Formula  Symmetry  Theory  Remark  Result
scandium bismuth sulfide Sc<sub>2</sub>BiS  R-3m  GGA-PBEsol  -  volume of the unit cell (hexagonal axes, 12 atoms) 253.1 Å³
NbTaHf<sub>4</sub>Se<sub>6</sub>Te<sub>6</sub>  P1  r²SCAN+D3(BJ)  -  conventional cell volume (18 atoms) 486.2 Å³
gallium vanadium fluoride GaVF<sub>3</sub>  Pm-3m  r²SCAN+U  -  unit cell volume (Z = 1) 70.40 Å³
YAg<sub>5</sub>Ba<sub>2</sub>Se<sub>5</sub>S  Cm  BEEF-vdW  -  conventional cell volume (28 atoms) 745.2 Å³
Mg<sub>2</sub>As<sub>2</sub>O<sub>7</sub> (magnesium pyroarsenate)  C2  r²SCAN  -  unit-cell volume (Z = 2) 259.8 Å³
CdPbP<sub>2</sub>Se<sub>6</sub>  P-1  r²SCAN  -  volume of the conventional unit cell 553.6 Å³; number of atoms in the cell 20
intermetallic Pt<sub>2</sub>Pd<sub>8</sub>Bi  C2/m  r²SCAN  -  volume of the conventional unit cell 345.5 Å³; number of atoms in the cell 22
Sn<sub>2</sub>In<sub>4</sub>Ag<sub>2</sub>Au<sub>3</sub>Cu  Fmm2  r²SCAN  -  conventional cell volume 1074 Å³; number of atoms in the cell 48
Li<sub>5</sub>SiN<sub>3</sub>  C222<sub>1</sub>  r²SCAN  -  volume of the conventional unit cell 307.4 Å³; number of formula units Z 4
ZrTiN2  Pmmn  PET-OMat-S (machine-learned potential)  -  volume of the unit cell 87.21 Å³; number of formula units Z 2
BaCrO4  Pnma  HSEsol  -  unit cell volume (Z = 4) 357.1 Å³; volume per atom 14.88 Å³
BaSnO2  Pmmn  GGA-PBEsol  -  unit-cell volume (Z = 2) 187.1 Å³; volume per atom 23.38 Å³
gallium aluminum nitride Ga<sub>4</sub>Al<sub>3</sub>N<sub>7</sub>  R3m  HSE  -  unit cell volume (hexagonal axes, Z = 3) 371.2 Å³; volume per atom 8.839 Å³
Ni2Ga2O5  Pmma  r²SCAN+U  -  unit cell volume 720.7 Å³; number of atoms in the cell 72
ilmenite-type manganese metastannate  -  PBE+U  -  conventional cell volume (hexagonal axes, 30 atoms) 375.8 Å³; volume per atom 12.53 Å³
TiNb3S5Se3  P3m1  optPBE-vdW  -  cell volume (12 atoms) 256.3 Å³
erbium palladium arsenide ErPdAs<sub>2</sub>  P4/nmm  HSE  not the ground state  cell volume V 159.0 Å³; number of atoms in the cell 8
intermetallic NbV<sub>8</sub>Mo  C2/m  MACE-MPA-0 (machine-learned potential)  -  volume of the unit cell (Z = 2) 282.8 Å³; volume per atom 14.14 Å³
intermetallic MoW  P4/nmm  EAM (force field)  -  conventional cell volume 63.29 Å³; number of formula units Z 2; volume per atom 15.82 Å³
CoFe3N4  P-43m  r²SCAN  -  unit cell volume 84.96 Å³; number of atoms in the cell 8
MgZn3Ge2O8  Cm  r²SCAN  -  cell volume 268.0 Å³; number of formula units Z 2
barium magnesium silicide BaMg<sub>2</sub>Si  P4/nmm  r²SCAN  -  unit-cell volume (Z = 2) 225.6 Å³; volume per atom 28.20 Å³
magnesium cadmium zinc sulfide MgCd<sub>2</sub>Zn<sub>5</sub>S<sub>8</sub>  P3m1  GGA-PBE  -  unit cell volume 350.3 Å³; number of atoms in the cell 16; volume per atom 21.89 Å³
δ-TiH2  Fm-3m  r²SCAN  -  cell volume V 85.92 Å³; number of formula units Z 4